Compound  Symmetry  Method  Dense-line contrast of the mask [%]  Reticle-induced offset in best focus between two pitches [nm]
GaSnSb  I4mm, #107  Meep, on r²SCAN+rVV10  92.9  18.4